DFT results

When CsAuHgSe2 (Cmme) is calculated with PET-OMat-S (machine-learned potential), the unit cell volume (Z = 4) is 684.0 Å³.
We ran DFT (PBEsol) on monoclinic Al3Ir2La2 (No. 12) and found that its unit cell volume (Z = 2) is 284.8 Å³.
We ran SevenNet-0+D3(BJ) (machine-learned potential) on HfZrSi2O8 (I-4) and found that its unit cell volume is 235.8 Å³, its number of formula units Z is 2 and its volume per atom is 9.826 Å³.
We ran r2SCAN+rVV10 on orthorhombic Cu4RbSeS2 (No. 63) and found that its unit cell volume (Z = 4) is 636.5 Å³.
We ran DFT (PBEsol) on tetragonal GaAuI4 (No. 82) and found that its unit cell volume (12 atoms) is 447.5 Å³.
When tetragonal Ir4Tb5Ge10 (No. 127) is calculated with DFT (r2SCAN), the unit cell volume is 728.5 Å³, the number of formula units Z is 2 and the volume per atom is 19.17 Å³.
We ran r2SCAN+rVV10 on monoclinic In4Se3S2 (No. 12) and found that its unit cell volume is 927.4 Å³, its number of formula units Z is 4 and its volume per atom is 25.76 Å³.
When PdNi (P3m1) is calculated with MEAM (force field), the unit cell volume (4 atoms) is 52.41 Å³ and the volume per atom is 13.10 Å³.